| Compound | Space group | Functional | Remark | Energy of mixing from Cr8Co and Cr8Ni in the I4/mmm structure [meV/atom] |
|---|---|---|---|---|
| Cr₁₆CoNi | C2/m | BEEF-vdW | doubtful: it includes the strain energy of another functional's geometry | -0.360 |